Simulation summary

Q: What does DD-r2SCANH with spin-orbit coupling give for Na2CdGeS4 (space group I-4)?
A: The calculated band gap is 4.3 eV.

Q: What does r2SCAN give for CuAuS (space group Fddd)?
A: The calculated band gap is 0.0 eV.